First-principles data

Task: estimate the PBEsol result for Na4ZnAs2 (R-3m) (-2.4% biaxial strain in the (0001) plane).
Answer: E(ε) − E(0) 5.356 meV atom⁻¹ and mean in-plane normal stress in the tension-positive convention -1.411 GPa